Simulation summary

KLaZr2O6 (space group Amm2)
functional: r2SCAN
conventional cell volume: 284.3 Å³
number of atoms in the cell: 20

ordered Hg0.75Cd0.25S (space group #121)
functional: r2SCAN+rVV10
conventional cell volume (16 atoms): 407.2 Å³